## Be₅Zr (P6/mmm, No. 191)
r²SCAN results
E_above_hull: 0.0 meV/atom
cohesive energy per atom: 4.38 eV per atom
density of states at the Fermi energy: 0.27 per eV per atom
band value of the electronic specific heat coefficient: 3.78 mJ/(mol K²)
volumetric mass density: 3.63 g/cm^3
experiment: density 3.598 g/cm³ (X-ray density)

## GaIn₂Hf₉ (P4/mmm, No. 123)
r²SCAN results
E_above_hull: 35 meV/atom
cohesive energy per atom: 5.61 eV per atom
density of states at the Fermi energy: 0.72 per eV per atom
band value of the electronic specific heat coefficient: 20.3 mJ/(mol K²)
volumetric mass density: 12.59 g/cm^3
formation energy with SOC: -0.202 eV per atom

## LaY2ScIn4 (R-3m)
r²SCAN results
E_above_hull: 67 meV/atom
cohesive energy per atom: 3.78 eV per atom
density of states at the Fermi energy: 0.59 per eV per atom
band value of the electronic specific heat coefficient: 11.04 mJ/(mol K²)
volumetric mass density: 6.38 g/cm^3

## RhMn₂Si (F4̄3m, No. 216)
r²SCAN results
E_above_hull: 111 meV/atom
cohesive energy per atom: 4.59 eV per atom
density of states at the Fermi energy: 0.75 per eV per atom
band value of the electronic specific heat coefficient: 7.08 mJ/(mol K²)
volumetric mass density: 7.60 g/cm^3

## Cs3Ce3YS8 (R-3m)
r2SCAN+rVV10 results
E_above_hull: 9 meV/atom
cohesive energy per atom: 5.08 eV per atom
density of states at the Fermi energy: 0.92 per eV per atom
band value of the electronic specific heat coefficient: 32.7 mJ/(mol K²)
volumetric mass density: 4.02 g/cm^3

## Ag₂Cu₁₅Ca₂ (R3̄m, No. 166)
r²SCAN results
E_above_hull: 33 meV/atom
cohesive energy per atom: 3.64 eV per atom
density of states at the Fermi energy: 0.30 per eV per atom
band value of the electronic specific heat coefficient: 13.5 mJ/(mol K²)
volumetric mass density: 7.74 g/cm^3

## CoV₆As (Pm3̄, No. 200)
r²SCAN results
E_above_hull: 62 meV/atom
cohesive energy per atom: 4.73 eV per atom
density of states at the Fermi energy: 1.14 per eV per atom
band value of the electronic specific heat coefficient: 21.52 mJ/(mol K²)
volumetric mass density: 7.14 g/cm^3

## ZnMnMg₁₄ (Amm2, No. 38)
r²SCAN results
E_above_hull: 43 meV/atom
cohesive energy per atom: 1.77 eV per atom
density of states at the Fermi energy: 0.37 per eV per atom
band value of the electronic specific heat coefficient: 14.1 mJ/(mol K²)
volumetric mass density: 2.24 g/cm^3